DFT results

* PtZnO<sub>2</sub> (P4<sub>2</sub>/mmc, no. 131): DFT-r2SCAN formation energy -0.98 eV per atom
* ZnLa<sub>2</sub>O<sub>4</sub> (I4/mmm, no. 139): DFT-HSE06 formation energy -2.87 eV per atom
* TiPbCl<sub>6</sub> (R3, no. 146): PET-MAD-S 1.6+D3(BJ) (machine-learned potential) formation energy -1.70 eV per atom
* delta-YH2 (Fm-3m): DFT-r2SCAN formation energy -0.80 eV per atom; vs experiment: formation enthalpy = -54 kcal/mol (298.15 K)
* SrBaTeF<sub>2</sub> (P4/nmm, no. 129): r2SCAN+rVV10 formation energy -3.38 eV per atom
* Zr<sub>3</sub>Na<sub>2</sub>H<sub>4</sub>O<sub>5</sub> (R3m, no. 160): r2SCAN+rVV10 formation energy -2.07 eV per atom
* Cu<sub>2</sub>SrP<sub>2</sub> (I4/mmm, no. 139): DFT-r2SCAN formation energy -0.64 eV per atom
* TeO<sub>2</sub> (tellurium dioxide) (P6<sub>2</sub>, no. 171): DFT-HSE06 formation energy -0.85 eV per atom; vs experiment: TeO2 (P41212): formation enthalpy = -77.3 kcal/mol, or -1.12 eV/atom (298 K)
* In<sub>2</sub>LaI<sub>5</sub> (Amm2, no. 38): HSE06+D3 formation energy -1.08 eV per atom
* GaInN2 (R-3m): MACE-MPA-0 (machine-learned potential) formation energy 0.15 eV per atom
* NiAs-type zirconium monotelluride (P6<sub>3</sub>/mmc, no. 194): r2SCAN+D4 formation energy -0.98 eV per atom
* SrBr<sub>2</sub> (strontium bromide) (Pnma, no. 62): r2SCAN+rVV10 formation energy -2.42 eV per atom; vs experiment: SrBr2 (α, P4/n): formation enthalpy = -2.481 eV/atom (298 K)
* AlInP<sub>2</sub> (P1, no. 1): r2SCANh formation energy -0.57 eV per atom
* MgH<sub>2</sub>WO<sub>5</sub> (P-1, no. 2): DFT-r2SCAN (remark: doubtful: it includes the strain energy of another functional's geometry) formation energy -2.11 eV per atom
* PbCdY (I4/mmm, no. 139): DFT-r2SCAN formation energy -0.50 eV per atom
* Y2FeMoO7 (Imma): r2SCAN+U formation energy -2.85 eV per atom
* Ni3SnP6 (P2/m): DFT-r2SCAN formation energy -0.30 eV per atom
* TcFe<sub>2</sub>ZnO<sub>6</sub> (R32, no. 155): DFT-r2SCAN formation energy -1.64 eV per atom
* Be<sub>3</sub>Ni<sub>2</sub>Nb (P6/mmm, no. 191): DFT-r2SCAN formation energy -0.22 eV per atom
* V<sub>7</sub>MgO<sub>8</sub> (Fm-3m, no. 225): DFT-r2SCAN formation energy -2.30 eV per atom
* Tl<sub>5</sub>TmNa<sub>2</sub> (P4/mmm, no. 123): DFT-r2SCAN formation energy -0.17 eV per atom
* Cs3Au3Sb2 (R-3m): DFT-r2SCAN formation energy -0.58 eV per atom
* NbTiC<sub>2</sub> (R-3m, no. 166): PET-OMat-S (machine-learned potential) formation energy -0.73 eV per atom
* ZnCo<sub>2</sub>Si (Fm-3m, no. 225): DFT-r2SCAN formation energy -0.24 eV per atom